[r2SCAN meta-GGA] V2ULi3S6 (#12): unit cell volume (24 atoms) = 422.6 Å³
[DFT (PBEsol)] TaC (P63/mmc): unit cell volume (Z = 2) = 51.62 Å³
[r2SCAN meta-GGA] ZnCo (#59) (remark: doubtful): unit cell volume (4 atoms) = 48.34 Å³
[r²SCAN+D3] beta-gallium(III) selenide (#9): unit cell volume (Z = 4) = 492.4 Å³, volume per atom = 24.62 Å³
[r²SCAN+rVV10] In5Pd6Li5 (#2): unit cell volume (Z = 1) = 258.9 Å³, volume per atom = 16.18 Å³
[HSE06+D3] AgRe8Te8Se8Cl31 (P1): unit cell volume = 1473 Å³, number of formula units Z = 1
[MACE-MPA-0 (machine-learned potential)] BiScBa2O6 (#225): unit cell volume = 611.4 Å³, number of atoms in the cell = 40
[HSE06 hybrid DFT] RuAl2 (Cmcm): unit cell volume = 163.8 Å³, number of atoms in the cell = 12, volume per atom = 13.65 Å³